| compound | symmetry | functional | remark | magnetic moment [μB/formula unit] |
|---|---|---|---|---|
| BaHoAgSe3 | Cmcm | r2SCAN+rVV10 | 4f moments left out | 0.00 |